Lu4MnS7 (Cm) by r2SCAN meta-GGA -> calculated smallest direct band-gap energy Eg,dir 1.28 eV
RaCuSeF (P4/nmm) by r2SCAN+rVV10 -> calculated smallest direct band-gap energy Eg,dir 1.61 eV
ZrSiO4 (I41/amd) by PBE0 -> calculated smallest direct band-gap energy Eg,dir 7.56 eV, ρ 4.66 g/cm3 [experiment: density 4.5 g/cm³ (zircon, approximate theoretical density)]
Pt5C2O2Cl10 (P1) by r2SCAN+D4 -> calculated smallest direct band-gap energy Eg,dir 1.53 eV
Cs5GeP3 (P-62m) by HSE06 hybrid DFT -> calculated smallest direct band-gap energy Eg,dir 0.95 eV
LiYS2 (R-3m) by HSE06 hybrid DFT -> calculated smallest direct band-gap energy Eg,dir 4.01 eV, ρ 3.28 g/cm3
Cs3InF6 (P21/c) by HSE06 hybrid DFT -> calculated smallest direct band-gap energy Eg,dir 7.77 eV
Ag3I2Cl (R3m) by HSE06 hybrid DFT -> calculated smallest direct band-gap energy Eg,dir 2.39 eV
LiF·H2O (P2) by HSE06 hybrid DFT -> calculated smallest direct band-gap energy Eg,dir 8.41 eV
Mg4P2Te (R-3m) by HSE06 hybrid DFT -> calculated smallest direct band-gap energy Eg,dir 2.52 eV, calculated band gap including spin-orbit coupling 1.57 eV
RbMgP (P4/nmm) by GGA-PBE -> calculated smallest direct band-gap energy Eg,dir 1.51 eV
Sn2Se3 (Cmcm) by GGA-PBE -> calculated smallest direct band-gap energy Eg,dir 0.23 eV